First-principles data

## HgCu2SbSe4 in I-42m
r²SCAN results
unit cell volume (16 atoms): 406.6 Å³
volume per atom: 25.41 Å³

## K<sub>3</sub>Cu<sub>4</sub>Se<sub>4</sub> in P2/m, #10
PBE results
unit cell volume: 273.2 Å³
number of formula units Z: 1
volume per atom: 24.84 Å³

## Na<sub>2</sub>Ba<sub>4</sub>V<sub>2</sub>O<sub>9</sub>(O<sub>2</sub>) in P-1, #2
r²SCANh results
unit cell volume (19 atoms): 315.0 Å³

## AgBiO<sub>2</sub> in P4mm, #99
LDA results
unit cell volume (4 atoms): 57.49 Å³
volume per atom: 14.37 Å³

## K<sub>3</sub>TiCl<sub>6</sub> in R-3, #148
HSE06 results
unit cell volume (hexagonal axes): 905.4 Å³
number of formula units Z: 3

## Fe3ZnC in R-3m
r²SCAN results
unit cell volume (hexagonal axes): 169.9 Å³
number of atoms in the cell: 15

## Na<sub>2</sub>NiSe<sub>2</sub>O<sub>6</sub> in R-3m, #166
PBE+U results
unit cell volume (hexagonal axes, Z = 3): 448.8 Å³

## ordered SnS<sub>0.25</sub>Te<sub>0.75</sub> in R-3m, #166
r²SCAN results
unit cell volume (hexagonal axes): 723.6 Å³
number of atoms in the cell: 24
volume per atom: 30.15 Å³

## H4Si3O4 in P21
r²SCAN+rVV10 results
unit cell volume: 263.8 Å³
number of atoms in the cell: 22
volume per atom: 11.99 Å³

## Cr<sub>3</sub>TeI<sub>6</sub>Cl in P3m1, #156
r²SCAN+U+rVV10 results
unit cell volume: 342.0 Å³
number of formula units Z: 1

## Ru<sub>2</sub>CoNiAl<sub>4</sub> in R-3m, #166
PBE results
unit cell volume (hexagonal axes): 305.0 Å³
number of formula units Z: 3

## TaOs<sub>2</sub>Al in Fm-3m, #225
PBEsol results
unit cell volume: 234.8 Å³
number of atoms in the cell: 16
volume per atom: 14.68 Å³